compound  space group  theory  remark  result
CeAuIn  P-62m  r²SCAN  -  permittivity at 633 nm (ε1) -4.5; permittivity at 633 nm (ε2) 23
crystalline HfTaN2 on amorphous ZrO2  -  r²SCAN  a learned potential made the glass  work function of the parted electrode 4.386 eV; unrelaxed work of separation 1.420 J/m²
L10 PdFe  -  r²SCAN  -  density 9.84 g/cm³; energy above competing phases 3 meV/atom; cohesive energy 4.50 eV/atom; states at Fermi level 0.61 per eV per atom
PtPd2MgO6  No. 65  r2SCAN + spin-orbit coupling  The undoped crystal's own electrons and holes change the coefficient by 10 μV/K or more up to 10²⁰ per cm³ at 300 K, up to 10²⁰ at 600 K and up to 10²¹ at 900 K, and the second set's often at heavier doping and lower temperature too. Those values hang on the gap, and on giving electrons and holes the same relaxation time. r2SCAN usually makes a gap too narrow. HSE06 gives these bands a gap of 0.32 eV  undoped Seebeck coefficient with scattering by density of states (300 K) 67 μV/K; undoped Seebeck coefficient with scattering by density of states (600 K) 145 μV/K; undoped Seebeck coefficient with scattering by density of states (900 K) 175 μV/K
Al4FeDy  No. 11  r²SCAN  4f moments left out  largest atomic moment 1.85 μB; magnetisation 0.00 T; size of the spin polarisation at Fermi level 0.00 %; lead of parallel spins over the best other order -105 meV per magnetic atom
Ga2Pt2Rh  No. 164  PBEsol  -  lowest optical phonon at the zone centre (negative if imaginary) 97.04 cm⁻¹
YMg3Ag2  C2/m  r²SCAN  -  volume 22.5 Å³/atom
C18H24FeN14O6  R-3  r2SCAN+rVV10  -  energy above hull 291 meV/atom; cohesive energy 4.67 eV/atom; density 1.67 g/cm³